Simulation summary

HfO$_2$(010) (Pbca) with a HfN(100) overlayer
functional: r²SCAN+rVV10
shortest interatomic distance across the interface: 2.06 angstrom
dipole-induced potential shift at the interface: -1.59 eV

Pm-3m SrTl(111) on R3m Sb2TeSe2(0001)
functional: r²SCAN+rVV10
shortest interatomic distance across the interface: 3.15 angstrom

SiGe(110) with a Co$_2$MnSi(110) overlayer
functional: r²SCAN+rVV10
shortest interatomic distance across the interface: 2.22 angstrom
dipole-induced potential shift at the interface: -0.0143 eV

tetragonal MoO$_2$(100) with a FePt(100) overlayer
functional: r²SCAN+rVV10
shortest interatomic distance across the interface: 1.82 angstrom
CPD: -2.36 eV

NiTiO$_3$(0001) with a Cu(111) overlayer
functional: r²SCAN+rVV10
shortest interatomic distance across the interface: 2.25 angstrom
dipole-induced potential shift at the interface: 1.26 eV

Bi$_2$MgO$_6$(101) with a PdCoO$_2$(0001) overlayer
functional: r²SCAN+rVV10
shortest interatomic distance across the interface: 1.95 angstrom
dipole-induced potential shift at the interface: -1.75 eV

R-3c LaAlO3(01-12) on Fm-3m MnSe(100)
functional: r²SCAN+rVV10
shortest interatomic distance across the interface: 1.98 angstrom

Ga$_4$GeO$_8$(20$\bar{1}$) with a SiO$_2$(001) (P4$_3$2$_1$2) overlayer
functional: r²SCAN+rVV10
shortest interatomic distance across the interface: 1.58 angstrom

Si(111) with a BaMg$_2$P$_2$(0001) overlayer, lattice match 2
functional: r²SCAN+rVV10
shortest interatomic distance across the interface: 2.38 angstrom

Fm-3m YH2(110) on R-3m LaSb5O12(10-14)
functional: r²SCAN+rVV10
shortest interatomic distance across the interface: 1.98 angstrom

BaSe$_3$(001) with a Pd$_7$Se$_4$(100) overlayer
functional: r²SCAN+rVV10
shortest interatomic distance across the interface: 2.42 angstrom

Ba$_3$As$_{14}$(010) with a NiSi$_2$(111) overlayer
functional: r²SCAN+rVV10
shortest interatomic distance across the interface: 2.36 angstrom
dipole-induced potential shift at the interface: 0.13 eV